First-principles data

With r2SCAN, we obtain for cubic B12Zr (Fm-3m, #225) a mean linear thermal expansion (100 K) of 2.3 ppm/K, a mean linear thermal expansion (200 K) of 3.8 ppm/K, a mean linear thermal expansion (300 K) of 5.3 ppm/K, a mean linear thermal expansion (400 K) of 6.5 ppm/K, a mean linear thermal expansion (500 K) of 7.3 ppm/K and a mean linear thermal expansion (700 K) of 8.2 ppm/K. With r2SCAN+rVV10, we obtain for monoclinic AgO8S2Se (C2/m, #12) a mean Bader basin volume (Ag) of 19.1 Å³, a mean Bader basin volume (Se) of 15.3 Å³, a mean Bader basin volume (S) of 3.8 Å³ and a mean Bader basin volume (O) of 14.6 Å³. Calculations on C18H14N4O2S (P-1) with r2SCAN+rVV10 yield a mean electron effective mass of 12.00 m_e. Calculations on cubic AgMo6Rh (Pm-3, #200) with PBEsol (remark: without LO-TO splitting) yield a highest zone-center phonon frequency of 253 cm-1. With rev-vdW-DF2, we obtain for Y8SbTe4Se3 (R-3m) a density of states within about 0.4 eV of the Fermi level of 0.452 states/eV per atom. Calculations on a (110) slab of BaCd (with a thickness of about 9 Å) with HSE06 yield a density of states within about 0.2 eV of the Fermi level of 0.651 states/eV per atom. With r2SCAN, we obtain for monoclinic GeO4Ti (P21/c, #14) a mean on site force constant (Ti) of 304 N/m, a mean on site force constant (Ge) of 374 N/m and a mean on site force constant (O) of 246 N/m. Calculations on trigonal AsCu3PY (P-3m1, #164) ((2+2) SL) with SCAN+rVV10 yield a formation energy of -0.61 eV/atom. Calculations on electrons in MgBeTe2 (I-42d) with HSE06 with spin–orbit coupling yield a Seebeck coefficient at 600 K (doping 1e+18 per cm³) of -465 μV/K, a Seebeck coefficient at 600 K (doping 1e+19 per cm³) of -271 μV/K and a Seebeck coefficient at 600 K (doping 1e+20 per cm³) of -119 μV/K. Calculations on the LaAsTe (100) (Pnma)/As2Te3 (100) (C2/m) heterojunction with r2SCAN+rVV10 with HSE06 band edges yield a valence offset (film less substrate) of 0.47 eV and a conduction offset (film less substrate) of 0.26 eV. Calculations on rhombohedral C2F2O6Pb2Ra (R-3m, #166) with r2SCAN+rVV10 yield a hole mass (in the ab plane) of 0.90 m_e. Calculations on Cs2GeF2Cl4 (I4/mmm) (at 2 GPa) with r2SCAN yield a change in volume of -11.32 %. Calculations on monoclinic Ag2O6TeZn2 (C2/m, #12) with r2SCAN shifted to the HSE06 gap yield a refractive index at 589 nm (along c) of 2.02, a refractive index at 589 nm (perpendicular to the bc plane) of 2.04 and a refractive index at 589 nm (along b) of 2.04. Calculations on cubic CMg2SSc6 (Fm-3m, #225) with r2SCAN yield a states at the Fermi level per eV per atom of its element (Sc 3d) of 1.02, a states at the Fermi level per eV per atom of its element (C 2p) of 0.035 and a states at the Fermi level per eV per atom of its element (S 3p) of 0.015. With r2SCAN, we obtain for monoclinic HgMg2Sb4Zn (P21, #4) a shear modulus of 21 GPa and a Young's modulus of 55 GPa. Calculations on orthorhombic NiSc2Si3 (Fmmm, #69) with r2SCAN yield a formation energy of -0.77 eV/atom.